First-principles data

* EuBeSi (space group P63/mmc, No. 194): r2SCAN+rVV10 total magnetic moment 7.03 μB per formula unit
* Li3Fe2(AsO4)3 (space group P21/c, No. 14): r2SCAN+U total magnetic moment 0.00 μB per formula unit
* Cr5N6 (space group P63/mcm, No. 193): DFT (r2SCAN) total magnetic moment 0.00 μB per formula unit
* YTiBr2Cl4 (space group P1, No. 1): rVV10 (remark: another spin order may be lower) total magnetic moment 1.00 μB per formula unit
* LiMo3N4 (space group Pbcm, No. 57): DFT (r2SCAN) total magnetic moment 0.00 μB per formula unit
* Zr4Mo3Mn5 (space group P-6m2): DFT (r2SCAN) total magnetic moment 0.00 μB per formula unit
* CoZrO3 (space group R3c, No. 161): DFT (PBE) total magnetic moment 0.00 μB per formula unit
* Ga2CrTe4 (space group P-3m1, No. 164): r2SCAN+rVV10 (remark: the magnetic order is undecided) total magnetic moment 3.74 μB per formula unit
* CoNi4Cu3 (space group P1, No. 1): DFT (r2SCAN) (remark: another spin order may be lower) total magnetic moment 4.31 μB per formula unit
* RhHg2 (space group P4/mmm, No. 123): DFT (PBE) total magnetic moment 0.00 μB per formula unit
* Mn4Co8Sn3Si (space group R-3m, No. 166): DFT (r2SCAN) (remark: another spin order may be lower) total magnetic moment 20.35 μB per formula unit
* Ba2Co2Zn (space group R-3m): DFT (PBEsol) (remark: another spin order may be lower) total magnetic moment 1.38 μB per formula unit
* ThCr2Si2-type LaCo2P2: DFT (r2SCAN) (remark: other calculations of this phase find no net moment) total magnetic moment 1.24 μB per formula unit
* Cs2Ba2O3 (space group P21/c, No. 14): r2SCAN+rVV10 total magnetic moment 0.00 μB per formula unit
* FeNi3Ag (space group Cmcm, No. 63): vdW-DF (remark: another spin order may be lower) total magnetic moment 4.59 μB per formula unit
* Fe2Pt (space group C2/m, No. 12): DFT (PBEsol) total magnetic moment 5.78 μB per formula unit
* Li3Ni3In2 (space group I-42d): DFT (r2SCAN) total magnetic moment 0.61 μB per formula unit
* Li2CoSi3 (space group R-3m, No. 166): DFT (r2SCAN) total magnetic moment 0.00 μB per formula unit
* Mn2CoIn (space group F-43m, No. 216): MS2 (remark: not the ground state) total magnetic moment 8.01 μB per formula unit
* Ir5Sn7 (space group I4mm): DFT (r2SCAN) total magnetic moment 0.00 μB per formula unit
* AlCoNiCu (space group Pmmm, No. 47): HSE03 (remark: another spin order may be lower) total magnetic moment 1.68 μB per formula unit
* V5NiRh2 (space group P-4m2): DFT (r2SCAN) total magnetic moment 2.18 μB per formula unit
* ZnFeInO4 (space group R3m, No. 160): DFT (r2SCAN) total magnetic moment 0.00 μB per formula unit
* LaRu3Si2 (space group P6/mmm): DFT (PBE) total magnetic moment 0.00 μB per formula unit
* Sc5SbSe4 (space group Immm, No. 71): r2SCAN+rVV10 total magnetic moment 0.00 μB per formula unit
* RbBa2I5 (space group P21/c): DFT (r2SCAN) total magnetic moment 0.00 μB per formula unit
* Ti8Mn2NiCu (space group P4/mmm, No. 123): DFT (PBE) total magnetic moment 0.01 μB per formula unit
* Ba3SnN (space group Pnma, No. 62): r2SCAN+rVV10 total magnetic moment 0.00 μB per formula unit
* K2PuCl5 (space group Pnma, No. 62): r2SCAN+U total magnetic moment 5.00 μB per formula unit
* Ba3As4O12 (space group Im-3m, No. 229): DFT (r2SCAN) total magnetic moment 0.00 μB per formula unit
* CoCO2Br2 (space group I-42d, No. 122): r2SCAN+rVV10 total magnetic moment 0.00 μB per formula unit
* MgV2Te4 (space group C2/m, No. 12): hybrid DFT (HSE06) (remark: another spin order may be lower) total magnetic moment 4.00 μB per formula unit